Computed values

At the PBEsol+D3 level, tetragonal GaAlN₂ (gallium aluminum nitride) (space group P4/mmm) ((001) in-plane biaxial strain of -2.4%) shows a strain energy of 16.13 meV per atom and a mean in-plane normal stress in the tension-positive convention of -12.83 GPa.

At the r2SCAN meta-GGA level, hexagonal KCaCO₃F (space group P6̄m2) shows a maximum electromechanical coupling coefficient k_t² of 0.8 %, a maximum longitudinal piezoelectric strain coefficient of 3.7 pC/N, a maximum longitudinal piezoelectric stress coefficient of 0.27 C/m2, a piezoelectric voltage coefficient g_33 along the direction of its maximum of 46.3 mV m/N, a d_h of 0.0 pC/N and a maximum shear-mode piezoelectric charge coefficient of 7.4 pC/N.

At the PBEsol on HSE06 bands + spin-orbit coupling level, zinc-blende InP (space group F4̄3m) (-3% axial strain in the [001] direction) shows an isotropically averaged electron mobility μ_e at 300 K of 3668 cm²/Vs, a μ_n (∥ stress, 300 K) of 3779 cm²/Vs, an average μ_e perpendicular to the stress direction at T = 300 K of 3613 cm²/Vs, a hole mobility μ_h at 300 K (averaged over directions) of 402.0 cm²/Vs, a hole mobility along the stress direction at 300 K of 622.4 cm²/Vs and an average μ_h normal to the stress axis at 300 K of 291.8 cm²/Vs. As measured, InP (cubic, -43m, F-43m) has an electron mobility of 4600 cm²/(V s) (300 K, undoped). As measured, unstrained InP (F-43m) has a hole mobility of 150 cm²/(V s) (low-field).

At the r2SCAN meta-GGA level, trigonal Nb-Ru-Al compound NbRu₃Al₂ (space group P3̄m1) shows a formation enthalpy of -0.73 eV atom⁻¹.

At the r2SCAN meta-GGA level, tetragonal BiLa₂O₄Br (space group P4mm) shows a density ρ of 6.76 g/cm3, an energy relative to the most stable decomposition products of -6 meV per atom and a cohesive energy of the solid of 5.70 eV atom⁻¹.

According to r2SCAN, MoSe₂ containing 10^17.5 As atoms/cm³, grown at 1025 °C and anion richness 0.7 (0 = anion-poor, 1 = anion-rich) (remark: in holes, at the solubility limit) has a log₁₀ of the upper limit on doping in cm⁻³ of 18.56.

At the SCAN level, rock-salt RbCl (pressure: 1 GPa) shows a calculated direct band gap of 5.718 eV. As measured, RbCl (rocksalt, Fm-3m) at ambient pressure has a band gap of 8.2 eV (80 K, direct, Γ15(3/2)-Γ1 interband threshold, optical absorption).

At the rSCAN level, tetragonal SrPd₂Si₂ (strontium palladium silicide) (space group I4/mmm) shows a density of states N(E) averaged over approximately E_F ± 0.2 eV of 0.534 states/eV per atom.

According to r2SCAN meta-GGA, hexagonal Na₂PdGe (sodium palladium germanide) (space group P6₃/mmc) has a density ρ of 4.28 g/cm3, a cohesive energy of the solid of 2.77 eV atom⁻¹ and an electronic DOS g(E_F) of 0.628 per eV per atom.

At the r2SCAN+rVV10, from the optical spectrum level, tetragonal CaAu₆P₂ (calcium gold phosphide) (space group I4/mmm) shows a Drude plasma frequency of 4.64 eV.

At the r2SCAN meta-GGA level, hexagonal BaTiWO₆ (barium titanium tungsten oxide) (space group P6₃22) shows a magnetization M of 0.00 μ_B/atom.

According to HSE06 hybrid DFT, tetragonal TlPSe₂S (space group P4₂/mnm) has a calculated direct band gap of 1.89 eV.

At the HSE06 hybrid DFT level, wurtzite InN shows a calculated energy gap of 0.67 eV. Measurements on it find a band gap of 0.7 eV (300 K, direct).

According to DFT (PBEsol), NbRuAl2 (space group I-4m2) has a lowest zone-centre optic mode frequency (negative when imaginary) of 139.2 cm-1.

According to rev-vdW-DF2, a nanosheet of rhombohedral SnTe (tin telluride) (space group R3̄m) (layer count 1) has a cleaving energy of 0.28 J/m^2.

According to HSE06 hybrid DFT, trigonal Li₂SiF₆ (space group P321) has a calculated energy gap of 11.15 eV.

According to r2SCAN meta-GGA, tetragonal Li₂BaTiO₄ (lithium barium titanium oxide) (space group I4̄2m) has an average volume per atom of 13.3 Å³ per atom.

According to DFT (PBEsol), gallium at the silicon position (site 6 of 7) in trigonal NbSi₇C₈ (space group P3m1) (14.3% Ga substitution) has a density of states N(E) averaged over approximately E_F ± 0.4 eV of 0.157 states/eV per atom.

According to r2SCAN+U, with Eu²⁺ and U = 5 eV, tetragonal CuEuSF (space group P4/nmm) has a position of the lowest unoccupied 4f level (r2SCAN+U) of 10.1 eV and an uppermost filled 4f level position calculated with r2SCAN + Hubbard U of -0.5 eV.

At the r2SCAN+rVV10 level, rhombohedral PbCdO₃ (lead cadmium oxide) (space group R3c) shows a magnetization M of 0.00 μ_B/atom.

According to r2SCAN+rVV10, LiCaSi (space group P-6m2) has a density ρ of 2.00 g/cm3, an energy relative to the most stable decomposition products of 98 meV per atom, a cohesive energy of the solid of 3.25 eV atom⁻¹ and an electronic DOS g(E_F) of 0.19 per eV per atom.

According to r2SCAN meta-GGA, tetragonal Ba-Sr-Pd compound Ba₃Sr₄Pd (space group I4/m) has an average volume per atom of 52.2 Å³ per atom.

At the r2SCAN meta-GGA level, the (111) surface of tetragonal Ac-Mg-Ga compound AcMg₂Ga₂ (space group P4/mmm) shows a surface formation energy of 0.89 J/m^2.

At the DFT-LDA level, tetragonal PbTiS₃ (lead titanium sulfide) (space group P4mm) (remark: doubtful: it relaxed to a cell whose proportions differ from the given one's by over 8%) shows a formation enthalpy of -1.14 eV atom⁻¹.

At the revPBE level, hcp Hf (space group P63/mmc) shows a lowest zone-centre optic mode frequency (negative when imaginary) of 80.58 cm-1.

According to r2SCAN+rVV10, trigonal K₂GeF₆ (space group P3̄m1) has a magnetization M of 0.00 μ_B/atom.

At the r2SCAN+rVV10 level, orthorhombic Pt₃Cs₂Po₄ (space group Fmmm) shows a density ρ of 8.95 g/cm3 and a cohesive energy of the solid of 3.82 eV atom⁻¹.

At the HSE06 hybrid DFT level, monoclinic AsSeI (space group P2₁/c) shows a calculated energy gap of 2.12 eV.

At the DFT (PBEsol) level, monoclinic SrZnH₄ (strontium zinc hydride) (space group P2₁/m) shows a formation enthalpy of -0.34 eV atom⁻¹.

At the revTPSS level, monoclinic SrCaMg₄Sb₄ (strontium calcium magnesium antimonide) (space group C2/m) shows an average volume per atom of 29.4 Å³ per atom.

According to MACE-MPA-0 (machine-learned potential), ZnIn2GeO6 (space group P-6m2) has a lowest zone-centre optic mode frequency (negative when imaginary) of 59.31 cm-1.

At the DFT (PBE) level, ScInN2 (space group R3m) shows a calculated direct band gap of 1.276 eV.